Simulation summary

PBEsol gives Fe6IrGa (No. 166) a total spin moment of 14.79 μB/formula unit.
r²SCAN gives YPt4Au4 (No. 139) a total spin moment of 0.00 μB/formula unit.
r2SCAN+U predicts that Li5Co2F12 (C2) (remark: the magnetic order is undecided) has a total spin moment of 5.00 μB/formula unit.
r²SCAN predicts that FeCo47Si23B (No. 1) has a total spin moment of 39.24 μB/formula unit.